First-principles data

## MnPdS4 (space group Imma)
r²SCAN results
shear modulus of elasticity: 27.3 GPa
E-modulus: 69.4 GPa
Poisson's coefficient ν: 0.27
crystal density: 4.13 g/cm3
bulk modulus of elasticity: 50.3 GPa
elastic anisotropy index Aᵁ: 0.45

## tetragonal Mn<sub>3</sub>Ga(112) on trigonal CaMg<sub>2</sub>Sb<sub>2</sub>(0001)
r2SCAN+rVV10 results
remark: this method failed a lab check: work of separation
work of interfacial separation: 1.17 J/m^2

## Si<sub>2</sub>ON<sub>2</sub> (space group Cmc2<sub>1</sub>)
optB86b-vdW results
E<sub>f</sub>: -1.73 eV per atom
experiment: formation enthalpy = -887.5 kJ/mol (sinoite, 298.15 K)

## BaYCuTe2S (space group Cmcm)
r2SCAN + SOC results
spin splitting of the valence band: 0.00 meV
valence-band spin-splitting coefficient α: 0.00 eV Å
magnitude of the conduction-band spin splitting: 0.00 meV
coefficient α of the linear-in-k spin splitting in the conduction band: 0.00 eV Å